DFT results

At the r2SCAN meta-GGA level, Pd<sub>2</sub>PtAg<sub>5</sub> [Immm] shows a mean Bader atomic volume of palladium of 16.3 Å3, a mean Bader atomic volume of platinum of 19.5 Å3 and a mean Bader atomic volume of silver of 16.0 Å3. According to HSE06 hybrid DFT, Zn<sub>3</sub>Fe<sub>2</sub>O<sub>7</sub> [Cmc2<sub>1</sub>] has a computed electronic band gap of 1.55 eV. At the r2SCAN meta-GGA level, LaRhSn3 [I4mm] shows a volume per atom of 25.1 Å³/atom. According to r2SCAN meta-GGA, CaNi5 [P6/mmm] (remark: doubtful: it includes the strain energy of another functional's geometry) has a formation energy from the elements of -0.08 eV atom⁻¹. At the r2SCAN with HSE06 band edges level, a Ge substitutional on Si in osmium sesquisilicide [Pbcn] (site 8d at 0.13 0.4 0.4, in the growth that favours it most) shows a formation energy with the Fermi level at midgap of -0.10 eV. According to HSE06 + SOC, holes in Al4SbAs3 [P-43m] has a maximum PF/τ at 300 K with a Seebeck coefficient of at least 100 μV/K in magnitude of 6.6 ×10¹⁰ W/(m K² s) and a maximum PF/τ at 600 K with a Seebeck coefficient of at least 100 μV/K in magnitude of 26 ×10¹⁰ W/(m K² s). According to r2SCAN meta-GGA, Mg<sub>2</sub>ScTaO<sub>6</sub> [R3] has an energy above the hull (EAH) of 15 meV atom⁻¹, a cohesive energy (E<sub>coh</sub>) of 6.52 eV atom⁻¹, a density ρ of 5.61 g/cm³ and a formation enthalpy with spin-orbit coupling of -3.272 eV atom⁻¹. According to HSE06 hybrid DFT, an interstitial H atom next to a Zn substitutional on Ga in gallium antimonide has a pair binding energy ((Zn<sub>Ga</sub>-H<sub>i</sub>)<sup>0</sup> formed from Zn<sub>Ga</sub><sup>-</sup> + H<sub>i</sub><sup>+</sup>, > 0 is attractive) of 0.54 eV.